1. K4RbCl5 (C2/m, no. 12): r2SCAN+rVV10 E_f -2.23 eV atom⁻¹
2. ScYTe2 (P-3m1, no. 164): r2SCAN+rVV10 E_f -1.46 eV atom⁻¹
3. K2S (Fm-3m, no. 225): r²SCAN E_f -1.26 eV atom⁻¹; vs expt.: formation enthalpy -376 kJ/mol (298 K)
4. AlGaIn2N4 (Pm, no. 6): GGA-PBEsol E_f -0.52 eV atom⁻¹
5. GaSi2Se (P-3m1, no. 164): r2SCAN+rVV10 E_f -0.33 eV atom⁻¹
6. V2LaOF5 (P4/mmm, no. 123): r2SCAN+U E_f -3.39 eV atom⁻¹
7. monoclinic Zn3B2O6: r²SCAN E_f -2.04 eV atom⁻¹
8. InScN2 (P4/mmm, no. 123): MS2 E_f -0.88 eV atom⁻¹